[r2SCAN] PtLuSi (Pnma, No. 62): field gradient Vzz (Lu) = 0.88 ×10²¹ V/m², quadrupole coupling size (Lu) = 74.3 MHz, highest NQR line (Lu) = 15.9 MHz, field gradient Vzz (Si) = 2.51 ×10²¹ V/m², field gradient's asymmetry (Si) = 0.19
[r2SCAN] GaZn₄Pt₅ (P4/mmm, No. 123): states at the Fermi level = 0.21 per eV per atom
[optB88-vdW] 4H-germanium, substitutional molybdenum atom (site 2 of 2), 1 in 32: net spin moment of the cell = 2.059 μB, largest spin moment on one atom = 1.611 μB
[HSE06] Zn₄SeS₃ (P-43m, No. 215), native selenium interstitial: zero phonon line (electron capture at charge +1) = 2.49 eV, relaxation energy (electron capture at charge +1) = 0.43 eV, mean phonon energy (electron capture at charge +1) = 30 meV, lower bound on the Huang Rhys factor (electron capture at charge +1) = 14.1, classical barrier to nonradiative capture (electron capture at charge +1) = 2.48 eV, emission peak if radiative (electron capture at charge +1) = 2.06 eV